First-principles data

compound; space group; case; functional; remark; result
tetragonal Pd2MnSc; No. 123; -; DFT-r2SCAN; -; "hyperbolic bandwidth 0.00 eV; average interband ε₂ between 800 and 2500 nm 24"
cubic BiAuSrBa; No. 216; -; r2SCAN+rVV10; -; "average frequency weighted by the Ba partial VDOS 82 cm^-1; average frequency weighted by the Sr partial VDOS 89 cm^-1; average frequency weighted by the Au partial VDOS 32 cm^-1; average frequency weighted by the Bi partial VDOS 68 cm^-1"
tetragonal CoLaC2; No. 76; -; DFT-r2SCAN; -; "mean atoms-in-molecules (AIM) basin volume for La 19.2 Å3; mean atoms-in-molecules (AIM) basin volume for Co 13.0 Å3; mean atoms-in-molecules (AIM) basin volume for C 10.9 Å3"
tetragonal NbAgO3; No. 80; -; DFT-r2SCAN; -; "modulus of rigidity 21 GPa; modulus of elasticity 53 GPa"
tetragonal ordered SrPd2As0.5P1.5; No. 115; -; DFT-r2SCAN; -; "optical absorption per unit volume of a small spherical particle in water between 400 and 700 nm 35 μm²/μm³; optical absorption per unit volume of a small spherical particle in water between 700 and 1350 nm 5.2 μm²/μm³"
Ca3Mn2Si4O14; C2/c; -; r2SCAN+U; the magnetic order is undecided; net magnetic moment μ 0.35 Bohr magnetons per atom
triclinic C10H14CuN4O12; No. 2; -; r2SCAN+rVV10; -; "formation energy relative to the convex hull 147 meV per atom; cohesive energy (E_coh) 4.78 eV/atom; ρ 2.01 g/cm³"
tetragonal Pd14MnTi; No. 123; -; DFT-r2SCAN; -; "Drude plasma energy ħΩ_p 4.26 eV; root-mean-square Fermi velocity 3.56 ×10⁵ m/s; ρ0λ product 11.7 ×10⁻¹⁶ Ω m²; minimum plasma energy ħω_p 3.83 eV; maximum plasma energy ħω_p 4.46 eV; ρλ product along the best axis 11.0 ×10⁻¹⁶ Ω m²"
C10F8; P21/c; at 1 GPa; r2SCAN+D4; -; calculated band gap Eg 3.22 eV
cubic BaSi2; No. 212; -; r2SCAN + SOC; The undoped crystal's own electrons and holes change the coefficient by 10 μV/K or more up to 10¹⁸ per cm³ at 300 K, up to 10²⁰ at 600 K and up to 10²⁰ at 900 K, and the second set's often at heavier doping and lower temperature too. Those values hang on the gap, and on giving electrons and holes the same relaxation time. r2SCAN usually makes a gap too narrow. HSE06 gives these bands a gap of 0.36 eV; "intrinsic S at 300 K 188 uV/K; intrinsic S at 600 K 133 uV/K; intrinsic S at 900 K 102 uV/K"
monoclinic C6H4BBrO2; No. 15; (001) in-plane biaxial strain of -2.25%; DFT (LDA); doubtful; hole eff. mass (directional harmonic avg.) 3.015 m0
triclinic C16H22Ce2O14P4; No. 2; -; r2SCAN+rVV10; -; "K/G 2.30; longitudinal speed of sound 4.60 km/s; transverse speed of sound 2.41 km/s; average elastic wave velocity vm 2.70 km/s; TD 374 K; κL,min 1.1 W m⁻¹ K⁻¹"
orthorhombic CaNi2O5; No. 59; -; r2SCAN+U; -; "Ni NQCC (absolute value) 3.80 MHz; highest Ni NQR frequency 1.91 MHz"
rhombohedral CuFe8Nb3; No. 160; -; DFT-r2SCAN; -; "slope of ln(magnetic moment) vs. ln(volume) 1.52; bulk modulus 159 GPa"
KGeBi; R3m; on the lattice of KGeSb; DFT-PBEsol; doubtful: the gap is so narrow that the bands may be crossed or inverted; calculated direct band gap 0.108 eV
C14H8MnN8; C2/c; -; r2SCAN+rVV10; -; paramagnetic Curie–Weiss temperature -9.4 K